Calculated properties

Calculations on Cl<sub>3</sub>FeOZn in No. 115 (transition: Néel) with r2SCAN+U+rVV10 fit to orders, mean field yield a T_N^MF (total-energy mapping) of 537 K. Calculations on AsMnOY in No. 129 (transition: Néel) with r2SCAN fit to orders, mean field yield a T_N^MF (total-energy mapping) of 1556 K. Calculations on CuFeS<sub>2</sub> in No. 33 (transition: Néel) with r2SCAN fit to orders yield a T_N^MF (total-energy mapping) of 1648 K and a paramagnetic Curie temperature θ<sub>p</sub> by total-energy mapping of magnetic orders of -1862 K. Calculations on Cl<sub>3</sub>CsMn in No. 221 with r2SCAN+U+rVV10 fit to orders, mean field yield a T_N^MF (total-energy mapping) of 122 K. Calculations on CoF<sub>4</sub>Fe<sub>2</sub>O<sub>2</sub> in No. 136 (transition: Néel) with r2SCAN+U fit to orders, mean field yield a T_N^MF (total-energy mapping) of 340 K. Experimentally, FeO(OH) (β, I4/m) has a Curie-Weiss temperature of -640 K. Calculations on ε-FeO(OH) in Pmn21 (transition: Néel) with r2SCAN+U fit to orders yield a T_N^MF (total-energy mapping) of 717 K, a paramagnetic Curie temperature θ<sub>p</sub> by total-energy mapping of magnetic orders of -863 K, a magnon band width W<sub>mag</sub> (fit to spin configurations) of 77 meV and a magnon velocity v<sub>m</sub> by energy-mapping analysis of 28.3 km/s. With r2SCAN+U+rVV10 fit to orders, we obtain for Cl<sub>6</sub>FeMn<sub>2</sub> in No. 58 (transition: Néel) a T_N^MF (total-energy mapping) of 138 K, a paramagnetic Curie temperature θ<sub>p</sub> by total-energy mapping of magnetic orders of -138 K, a magnon band width W<sub>mag</sub> (fit to spin configurations) of 18 meV and a magnon velocity v<sub>m</sub> by energy-mapping analysis of 6.4 km/s. With r2SCAN+U fit to orders, mean field, we obtain for CoF<sub>6</sub>KNi in No. 131 (transition: Néel) a T_N^MF (total-energy mapping) of 537 K. Calculations on perovskite F<sub>3</sub>KNi (transition: Néel) with r2SCAN+rVV10 fit to orders, mean field yield a T_N^MF (total-energy mapping) of 449 K. With r2SCAN+U fit to orders, mean field, we obtain for Ni2PtO4 in Cmmm (transition: Néel) a T_N^MF (total-energy mapping) of 324 K. Calculations on Mo<sub>2</sub>NiO<sub>7</sub> in No. 5 (transition: Néel) with r2SCAN+U fit to orders, mean field yield a T_N^MF (total-energy mapping) of 13 K. With r2SCAN+U+rVV10 fit to orders, mean field, we obtain for CsCrWCl6 in Cm (transition: Néel) a T_N^MF (total-energy mapping) of 492 K. Calculations on Cl<sub>6</sub>FeNiRb<sub>2</sub> in No. 123 with r2SCAN+U+rVV10 fit to orders, mean field yield a T_N^MF (total-energy mapping) of 390 K. Calculations on CaF<sub>6</sub>Mo in No. 225 (transition: Néel) with r2SCAN+U fit to orders yield a T_N^MF (total-energy mapping) of 3 K, a paramagnetic Curie temperature θ<sub>p</sub> by total-energy mapping of magnetic orders of -4 K, a magnon band width W<sub>mag</sub> (fit to spin configurations) of 1 meV and a magnon velocity v<sub>m</sub> by energy-mapping analysis of 0.5 km/s.